r²SCAN predicts that NbTi4C4N (space group C2/m) has a total magnetic moment per atom of 0.0 μB/atom.
r²SCAN predicts that SnTi4Hf (space group P6/mmm) has a total magnetic moment per atom of 0.0 μB/atom.